First-principles data

2H-VS2 (P63/mmc) / rVV10 / unit cell volume: 107.6 Å³ / number of formula units Z: 2
hexagonal C5W4Zr (P-6m2) / PBE / unit cell volume (Z = 1): 109.0 Å³ / volume per atom: 10.90 Å³
tetragonal Ag2MgO4 (I41/amd) / r2SCAN+U / unit cell volume: 375.5 Å³ / number of formula units Z: 4 / volume per atom: 13.41 Å³
tetragonal C2TaTi (P4/mmm) / r2SCAN+D3(BJ)-ATM / unit cell volume (4 atoms): 42.35 Å³
Hf2NSn MAX phase (P63/mmc) / r2SCAN / unit cell volume: 132.9 Å³ / number of atoms in the cell: 8 / volume per atom: 16.61 Å³
orthorhombic B2BeLiN3 (Cmcm) / r2SCAN+rVV10 / unit cell volume (28 atoms): 248.4 Å³
RbYbBr3 (Pnma) / PBE / unit cell volume: 730.4 Å³ / number of formula units Z: 4
WNiP (P-62m) / HSE06 / unit cell volume (9 atoms): 108.7 Å³
tetragonal Ga4Sr (I4/mmm) / r2SCAN / unit cell volume: 209.7 Å³ / number of atoms in the cell: 10 / volume per atom: 20.97 Å³
β1-NiZn / PBE / unit cell volume (2 atoms): 24.09 Å³
VO2 (C2/m) / HISS / unit cell volume: 183.7 Å³ / number of atoms in the cell: 18
tetragonal Al3Fe2Ru (P4/mmm) / PET-OMat-S (machine-learned potential) / unit cell volume (6 atoms): 75.72 Å³
trigonal CdCu2MgO4 (P3m1) / SevenNet-0 (machine-learned potential) / unit cell volume: 100.9 Å³ / number of atoms in the cell: 8
rhombohedral Br6PdSr (R-3) / SevenNet-l3i5 (machine-learned potential) / unit cell volume (hexagonal axes, Z = 3): 755.9 Å³ / volume per atom: 31.50 Å³
CuMo3S4 (P-1) / r2SCAN / unit cell volume (Z = 2): 273.6 Å³
PNO2F6 (Cmmm) / PBEsol+D3 (remark: doubtful: it relaxed to a cell whose proportions differ from the given one's by over 8%) / unit cell volume (Z = 2): 219.9 Å³
tetragonal ClF5Pb2 (I4mm) / HSE06 / unit cell volume: 395.0 Å³ / number of atoms in the cell: 16 / volume per atom: 24.69 Å³
tetragonal KPrTe4 (P4/nbm) / r2SCAN / unit cell volume (12 atoms): 432.7 Å³
rhombohedral Au3Be3CdMn (R3) / PBEsol / unit cell volume (hexagonal axes, 24 atoms): 332.0 Å³
tetragonal CaMoO4 (I41/amd) / r2SCAN+rVV10 / unit cell volume (Z = 4): 352.6 Å³
tetragonal Al2GaY (P4/mmm) / PBEsol / unit cell volume (Z = 1): 74.68 Å³
tetragonal Cl6I2Sn (I4/m) / optB86b-vdW / unit cell volume: 577.1 Å³ / number of atoms in the cell: 18
tetragonal Ba4P2Pt (P4/mmm) / PBEsol / unit cell volume: 223.0 Å³ / number of atoms in the cell: 7 / volume per atom: 31.85 Å³
trigonal Hf2S5TaTe (P3m1) / r2SCAN+D3(BJ) / unit cell volume: 202.1 Å³ / number of atoms in the cell: 9
tetragonal Al2BiLaO6 (P4/mmm) / PBE / unit cell volume (10 atoms): 109.9 Å³
tetragonal AlGa2InSb4 (P-42m) / HSEsol / unit cell volume: 237.1 Å³ / number of formula units Z: 1
orthorhombic CoLa4LiO8 (Cmmm) / r2SCAN+U / unit cell volume (Z = 2): 364.8 Å³
zinc-blende GeSn / LDA / unit cell volume: 226.3 Å³ / number of atoms in the cell: 8
cubic La4Si3 (I-43d) / r2SCAN+rVV10 / unit cell volume (28 atoms): 806.1 Å³
trigonal Cd4SeTe3 (P3m1) / PET-OMAD-S (machine-learned potential) / unit cell volume: 261.5 Å³ / number of formula units Z: 1
monoclinic InIr2Mg8 (C2/m) / r2SCAN / unit cell volume (Z = 2): 460.9 Å³ / volume per atom: 20.95 Å³
InTe (C2/m) / PBEsol / unit cell volume: 241.4 Å³ / number of formula units Z: 4